Calculated properties

| formula | symmetry | system | method | spread of the adsorption energy of C over BEEF-vdW's ensemble [eV] | spread of the adsorption energy of CH3 over BEEF-vdW's ensemble [eV] | spread of the adsorption energy of C less that of CH3 over BEEF-vdW's ensemble [eV] |
|---|---|---|---|---|---|---|
| Ni | Fm-3m | (111) surface, slab: large | the study of adsorption in BEEF-vdW (on RPBE's structures) | 0.32 | 0.17 | 0.23 |